First-principles data

Crystal, Symmetry, Case, Functional, Remark, Result
chalcopyrite InAlAs2, "I-42d, #122", free holes, r²SCAN+SOC, -, maximum PF/τ at room temperature with a Seebeck coefficient of at least 100 μV/K in magnitude 7.4 ×10¹⁰ W/(m K² s); maximum PF/τ at 600 K with a Seebeck coefficient of at least 100 μV/K in magnitude 33 ×10¹⁰ W/(m K² s)
tetragonal ScZrTaO6, "P42nm, #102", free holes, HSE06+SOC, -, (PF/τ)_max (300 K) 5.7 ×10¹⁰ W/(m K² s); (PF/τ)_max (600 K) 15 ×10¹⁰ W/(m K² s); (PF/τ)_max (900 K) 25 ×10¹⁰ W/(m K² s)
orthorhombic SrAl2Se4, "Cccm, #66", n-type carriers, r²SCAN+SOC, -, (PF/τ)_max (300 K) 13 ×10¹⁰ W/(m K² s)
YAgF4, P4/mmm, electrons, HSE06+SOC, -, (PF/τ)_max (300 K) 3.2 ×10¹⁰ W/(m K² s); (PF/τ)_max (600 K) 8.8 ×10¹⁰ W/(m K² s); (PF/τ)_max (900 K) 16 ×10¹⁰ W/(m K² s)
Mg2PN3, Cmc21, holes, r²SCAN+SOC, -, (PF/τ)_max (300 K) 12 ×10¹⁰ W/(m K² s); (PF/τ)_max (600 K) 37 ×10¹⁰ W/(m K² s); (PF/τ)_max (900 K) 61 ×10¹⁰ W/(m K² s)
Sr4Ti3O10, I4/mmm, electrons, r²SCAN+SOC, -, (PF/τ)_max (300 K) 8.2 ×10¹⁰ W/(m K² s); (PF/τ)_max (600 K) 18 ×10¹⁰ W/(m K² s); (PF/τ)_max (900 K) 31 ×10¹⁰ W/(m K² s)
In2SnO5, Cmcm, holes, HSE06+SOC, -, (PF/τ)_max (300 K) 26 ×10¹⁰ W/(m K² s); (PF/τ)_max (600 K) 46 ×10¹⁰ W/(m K² s); (PF/τ)_max (900 K) 52 ×10¹⁰ W/(m K² s)
tetragonal Ba3In2O5Te, "P4/mmm, #123", free holes, HSE06+SOC, -, (PF/τ)_max (300 K) 13 ×10¹⁰ W/(m K² s); (PF/τ)_max (600 K) 27 ×10¹⁰ W/(m K² s); (PF/τ)_max (900 K) 39 ×10¹⁰ W/(m K² s)
monoclinic Sb2F7, "P21/m, #11", free holes, HSE06+SOC, -, (PF/τ)_max (300 K) 6.1 ×10¹⁰ W/(m K² s); (PF/τ)_max (600 K) 12 ×10¹⁰ W/(m K² s); (PF/τ)_max (900 K) 17 ×10¹⁰ W/(m K² s)
cubic In3GaO6, "Ia-3, #206", free holes, HSE06+SOC, -, (PF/τ)_max (300 K) 18 ×10¹⁰ W/(m K² s); (PF/τ)_max (600 K) 20 ×10¹⁰ W/(m K² s); (PF/τ)_max (900 K) 19 ×10¹⁰ W/(m K² s)
cubic HgCd3Te4, "P-43m, #215", free holes, r²SCAN+SOC, "The undoped crystal's own electrons and holes change the coefficient by 10 μV/K or more up to 10¹⁸ per cm³ at 600 K and up to 10¹⁹ at 900 K, and the second set's often at heavier doping and lower temperature too. Those values, of which some even have their sign reversed, hang on the gap, and on giving electrons and holes the same relaxation time. r2SCAN usually makes a gap too narrow. HSE06 gives these bands a gap of 0.82 eV", (PF/τ)_max (300 K) 5.3 ×10¹⁰ W/(m K² s); (PF/τ)_max (600 K) 15 ×10¹⁰ W/(m K² s); (PF/τ)_max (900 K) 32 ×10¹⁰ W/(m K² s)
orthorhombic CaSeO4 (calcium selenate), "Cmce, #64", free holes, HSE06+SOC, -, (PF/τ)_max (300 K) 12 ×10¹⁰ W/(m K² s); (PF/τ)_max (600 K) 19 ×10¹⁰ W/(m K² s); (PF/τ)_max (900 K) 20 ×10¹⁰ W/(m K² s)
monoclinic C8H8BF2LiN2O4, "P21/m, #11", free holes, r²SCAN+SOC, "The holes are so heavy that they may hop rather than move in bands, which the calculation assumes", (PF/τ)_max (300 K) 2.4 ×10¹⁰ W/(m K² s); (PF/τ)_max (600 K) 1.4 ×10¹⁰ W/(m K² s); (PF/τ)_max (900 K) 1.0 ×10¹⁰ W/(m K² s)
ZnSnAsP, I212121, electrons, r²SCAN+SOC, "The undoped crystal's own electrons and holes change the coefficient by 10 μV/K or more up to 10¹⁸ per cm³ at 900 K, and the second set's often at heavier doping and lower temperature too. Those values hang on the gap, and on giving electrons and holes the same relaxation time. r2SCAN usually makes a gap too narrow. HSE06 gives these bands a gap of 1.13 eV", (PF/τ)_max (300 K) 11 ×10¹⁰ W/(m K² s); (PF/τ)_max (600 K) 38 ×10¹⁰ W/(m K² s); (PF/τ)_max (900 K) 73 ×10¹⁰ W/(m K² s)
triclinic PbC12N4H10Cl2, "P-1, #2", n-type carriers, r²SCAN+SOC, -, (PF/τ)_max (300 K) 6.7 ×10¹⁰ W/(m K² s); (PF/τ)_max (600 K) 7.2 ×10¹⁰ W/(m K² s); (PF/τ)_max (900 K) 6.1 ×10¹⁰ W/(m K² s)
tetragonal CuHg2GaTe4, "I-42m, #121", n-type carriers, r²SCAN+SOC, "The undoped crystal's own electrons and holes change the coefficient by 10 μV/K or more up to 10¹⁸ per cm³ at 300 K, up to 10¹⁸ at 600 K and up to 10¹⁹ at 900 K, and the second set's often at heavier doping and lower temperature too. Those values hang on the gap, and on giving electrons and holes the same relaxation time. r2SCAN usually makes a gap too narrow", (PF/τ)_max (300 K) 0.62 ×10¹⁰ W/(m K² s); (PF/τ)_max (600 K) 3.9 ×10¹⁰ W/(m K² s); (PF/τ)_max (900 K) 12 ×10¹⁰ W/(m K² s)